| Formula | Space group | Method | Result |
|---|---|---|---|
| Bi2O2Se | I4/mmm, No. 139 | SevenNet-0+D3(BJ) (machine-learned potential) | unit cell volume (Z = 2) 184.1 Å³ |
| HfWO4 | Cmmm, No. 65 | r2SCAN | unit cell volume (12 atoms) 144.6 Å³ |
| ZnMo2O7 | P2_1/c, No. 14 | r2SCAN | unit cell volume (Z = 4) 626.0 Å³ |
| CsPd3S4 | P6/mmm, No. 191 | r2SCAN | unit cell volume 215.0 Å³; number of formula units Z 1 |
| Ti3Cd2C2 | R-3m, No. 166 | r2SCAN | unit cell volume (hexagonal axes) 301.8 Å³; number of atoms in the cell 21 |
| ordered Ta0.5Nb0.5Cr2 | F-43m, No. 216 | PBEsol | unit cell volume 322.7 Å³; number of atoms in the cell 24 |
| AsOF3 | P1, No. 1 | r2SCAN+rVV10 | unit cell volume (Z = 2) 126.9 Å³; volume per atom 12.69 Å³ |
| Sr2Ti5O12 | Amm2, No. 38 | r2SCAN | unit cell volume (38 atoms) 443.1 Å³; volume per atom 11.66 Å³ |